Computed values

Within PET-MAD-S 1.6 (machine-learned potential), In5BN5P (Cm) is found to have a unit cell volume of 366.8 Å³, a number of formula units Z of 2 and a volume per atom of 15.28 Å³.
Ta5Pt (C2/m) was studied in r2SCAN+D3(BJ), where its unit cell volume (Z = 2) equals 206.7 Å³.
Li2MnSnSe4 (I-4) was studied in r²SCAN, where its unit cell volume (Z = 2) equals 408.6 Å³.
Within r²SCAN, Hf3CdC (Cmcm) is found to have a unit cell volume (20 atoms) of 362.3 Å³.
Within PET-MAD-S 1.6 (machine-learned potential), HfBi2 (P4/nmm) is found to have a unit cell volume of 162.4 Å³ and a number of atoms in the cell of 6.
Cu2CdSnO4 (P312) was studied in MACE-MPA-0 (machine-learned potential), where its unit cell volume (24 atoms) equals 349.3 Å³.
HfRu3B (Pm-3m) was studied in MS2, where its unit cell volume (Z = 1) equals 67.43 Å³ and its volume per atom equals 13.49 Å³.
Pb2GeSiO8 (C2/m) was studied in SevenNet-0 (machine-learned potential), where its unit cell volume equals 277.3 Å³ and its number of formula units Z equals 2.
Cs2Al2P2S (C2/m) was studied in r²SCAN, where its unit cell volume equals 391.8 Å³, its number of formula units Z equals 2 and its volume per atom equals 27.98 Å³.
Within r2SCAN+rVV10, VSe4 (C2/c) is found to have a unit cell volume (20 atoms) of 508.8 Å³ and a volume per atom of 25.44 Å³.
Cu2MgSnSe4 (I-4) was studied in r²SCAN, where its unit cell volume (16 atoms) equals 384.0 Å³ and its volume per atom equals 24.00 Å³.
Within r²SCAN, PbF4 (P6222) is found to have a unit cell volume (Z = 3) of 193.2 Å³ and a volume per atom of 12.88 Å³.
Pd4Al3Si (R3) was studied in r²SCAN, where its unit cell volume (hexagonal axes) equals 341.4 Å³, its number of atoms in the cell equals 24 and its volume per atom equals 14.23 Å³.
BaCuSF (P4/nmm) was studied in AM05, where its unit cell volume (Z = 2) equals 147.5 Å³ and its volume per atom equals 18.44 Å³.
Sr2UCu2S5 (C2/m) was studied in PBEsol, where its unit cell volume (Z = 2) equals 413.4 Å³.
Sc4Zn6SiGe (Fmm2) was studied in r²SCAN, where its unit cell volume equals 812.2 Å³, its number of atoms in the cell equals 48 and its volume per atom equals 16.92 Å³.
LiAg2Te (Cmcm) was studied in r2SCAN+rVV10, where its unit cell volume (Z = 4) equals 341.4 Å³.
Within r²SCAN, rock-salt VN (Fm-3m) is found to have a unit cell volume of 69.21 Å³, a number of formula units Z of 4 and a volume per atom of 8.652 Å³.
Within PET-MAD-S 1.6 (machine-learned potential), Rb2Na2Pb4Sb3As (Cm) is found to have a unit cell volume (24 atoms) of 849.8 Å³ and a volume per atom of 35.41 Å³.
Within SevenNet-l3i5 (machine-learned potential), CdMgTe2 (P3m1) is found to have a unit cell volume of 142.1 Å³ and a number of formula units Z of 1.
NaBiTi2O6 (R-3) was studied in r²SCAN, where its unit cell volume (hexagonal axes) equals 684.6 Å³ and its number of formula units Z equals 6.
post-perovskite CaRuO3 was studied in r²SCAN, where its unit cell volume equals 223.2 Å³ and its number of formula units Z equals 4.
Within SOGGA, Zr2TaSb (P4/mmm) is found to have a unit cell volume of 81.01 Å³ and a number of atoms in the cell of 4.
Within PBEsol, MnCo2 (P-3m1) is found to have a unit cell volume (Z = 1) of 29.98 Å³ and a volume per atom of 9.994 Å³.